rev-vdW-DF2 gives GeMgTe3 [Pm, No. 6] a cell volume of 600.6 Å³ and a number of formula units Z of 4.

optB86b-vdW predicts that scheelite CaO4W has a cell volume (Z = 4) of 311.8 Å³.

r2SCAN+rVV10 gives AgCd2InS4 [Cmmm, No. 65] a cell volume (Z = 2) of 317.0 Å³.

r²SCAN gives Ba3O6Sb2 [C2/m, No. 12] a cell volume of 412.5 Å³ and a number of formula units Z of 2.

PET-OMAD-S (machine-learned potential) gives Al3Pt2 [P-3m1, No. 164] a cell volume (5 atoms) of 79.30 Å³.

GGA-PBE gives AlCl3 [R-3c, No. 167] a cell volume (hexagonal axes) of 508.7 Å³, a number of formula units Z of 6 and a volume per atom of 21.20 Å³.

PET-OMat-S (machine-learned potential) predicts that W3Nb2MoRu3Ni3 [P-1] has a cell volume (12 atoms) of 173.5 Å³.

GGA-PBEsol predicts that vacancy-ordered double perovskite Br6K2Pt has a cell volume of 1061 Å³ and a number of atoms in the cell of 36.

PET-MAD-S 1.6 (machine-learned potential) predicts that HfSiO4 [F-43m] has a cell volume (Z = 4) of 549.5 Å³.

PET-OMat-S (machine-learned potential) gives RuCo2Ni2Al5 [Amm2] a cell volume (Z = 2) of 244.2 Å³.

rMS-RPBEl predicts that AgAu2Cd2MgY3 [Amm2, No. 38] has a cell volume of 411.8 Å³ and a number of atoms in the cell of 18.

r²SCAN gives AcAlSi [P-6m2, No. 187] a cell volume of 75.51 Å³, a number of atoms in the cell of 3 and a volume per atom of 25.17 Å³.

revPBE gives ClCuLaN [R3m, No. 160] a cell volume (hexagonal axes, Z = 3) of 294.0 Å³.

r²SCAN gives MgRuSi [Pnma, No. 62] a cell volume of 183.7 Å³ and a number of formula units Z of 4.

r²SCAN gives Al4Co5Ge [P4/mmm, No. 123] a cell volume (10 atoms) of 114.5 Å³.

r2SCAN+U predicts that CoKO9P3 [P-6c2, No. 188] has a cell volume of 375.2 Å³ and a number of formula units Z of 2.

r²SCAN predicts that CuLiN2Sr2 [P42/mnm, No. 136] has a cell volume of 211.7 Å³, a number of formula units Z of 2 and a volume per atom of 17.64 Å³.

GGA-PBEsol gives B6C6CeLa [R3m, No. 160] a cell volume (hexagonal axes) of 404.1 Å³ and a number of formula units Z of 3.

GGA-PBE predicts that wurtzite BeSe [P63mc, No. 186] has a cell volume of 69.87 Å³ and a number of formula units Z of 2.

DFT-LDA predicts that Al3B2P5 [Imm2, No. 44] has a cell volume (20 atoms) of 322.9 Å³.

HSE gives InPd [R-3m, No. 166] a cell volume (hexagonal axes) of 109.6 Å³ and a number of atoms in the cell of 6.

GGA-PBEsol predicts that BeSSe4Zn4 [R3m, No. 160] has a cell volume (hexagonal axes, 30 atoms) of 618.6 Å³.

vdW-DF3-opt2 predicts that SeTe5Zn6 [R3, No. 146] has a cell volume (hexagonal axes) of 982.8 Å³ and a number of formula units Z of 3.

r²SCAN predicts that F3HgLu [Pm-3m, No. 221] has a cell volume of 83.60 Å³, a number of atoms in the cell of 5 and a volume per atom of 16.72 Å³.

GGA-PBE gives B3Fe5Ir7 [Pmma, No. 51] a cell volume (30 atoms) of 369.9 Å³.

vdW-DF-C09 gives CaPbSe2 [P4/mmm, No. 123] a cell volume of 109.7 Å³ and a number of formula units Z of 1.

DFT-LDA gives Ti3Ru3Si2Ge [P-6] a cell volume (Z = 1) of 125.3 Å³.

PET-OMAD-S (machine-learned potential) predicts that NaHS [R3m] has a cell volume (hexagonal axes, 9 atoms) of 149.3 Å³.

PET-OMat-S (machine-learned potential) gives B2 TiAu [Pm-3m] a cell volume (2 atoms) of 34.95 Å³.

PET-OMat-S (machine-learned potential) predicts that PbSiSn2 [Cm, No. 8] has a cell volume (Z = 4) of 539.0 Å³.

PBEsol+D3(BJ) gives Hg3Mg2Se3Te2 [R3m, No. 160] a cell volume (hexagonal axes, 30 atoms) of 885.7 Å³.

r2SCAN+rVV10 predicts that BiScSeTe2 [R-3m, No. 166] has a cell volume (hexagonal axes) of 916.6 Å³ and a number of formula units Z of 6.